DFT results

Pd₃CaB (P4mm, No. 99); DFT-HSE06; lowest zone-center optical phonon frequency (negative if imaginary): 105.6 cm-1
Bi₃Sr₆IBr₂ (C2/m, No. 12), +3% biaxial strain in the (001) plane; DFT-PBEsol; lowest zone-center optical phonon frequency (negative if imaginary): 19.53 cm-1
SrFeCoSi2 (I-4m2), +1.5% biaxial strain in the (001) plane; DFT-HSE06; lowest zone-center optical phonon frequency (negative if imaginary): 141.7 cm-1
Rh₅Ta₃ (Cmmm, No. 65), +1.6% biaxial strain in the (001) plane, other dimensions held; MACE-MPA-0 (machine-learned potential); lowest zone-center optical phonon frequency (negative if imaginary): 77.09 cm-1
InBNP (P3m1); DFT-PBEsol; lowest zone-center optical phonon frequency (negative if imaginary): 128.0 cm-1
Au₅Ta (P4/mmm, No. 123); EAM (force field) (remark: doubtful: it relaxed to a cell whose proportions differ from the given one's by over 8%); lowest zone-center optical phonon frequency (negative if imaginary): 31.99 cm-1
In₃Hg₃As₂PSe₃ (Cm, No. 8), +3% biaxial strain in the (010) plane; DFT-r2SCAN; lowest zone-center optical phonon frequency (negative if imaginary): 27.42 cm-1
Zr2TaN3 (Immm); MACE-MPA-0 (machine-learned potential); lowest zone-center optical phonon frequency (negative if imaginary): -39.47 cm-1